Calculated properties

formula; space group; method; result
tetragonal trimanganese tetraoxide; No. 141; r²SCAN+U; "unit-cell volume 316.7 Å³; number of formula units Z 4"
rock-salt ZnO; Fm-3m; DFT (r2SCAN); "volume of the unit cell 77.72 Å³; number of atoms in the cell 8"
orthorhombic MnIrB; No. 62; DFT (r2SCAN); "volume of the conventional unit cell 139.2 Å³; number of formula units Z 4"
tetragonal AgAu₅TaNbS₈; No. 115; DFT (r2SCAN); "unit-cell volume 420.4 Å³; number of formula units Z 1"
orthorhombic Zr₃Rh₂PdAlIn₂; No. 38; MACE-MPA-0 (machine-learned potential); "cell volume 338.9 Å³; number of atoms in the cell 18"
triclinic C₁₆H₂₂STi; No. 2; r²SCAN+rVV10; unit cell volume (80 atoms) 742.4 Å³
rhombohedral ordered LuAl₀.₅Ga₀.₅O₃; No. 146; DFT (PBEsol); "cell volume (hexagonal axes, 30 atoms) 316.5 Å³; volume per atom 10.55 Å³"
orthorhombic CaMgC₃; No. 31; hybrid DFT (HSE06); unit-cell volume (10 atoms) 146.1 Å³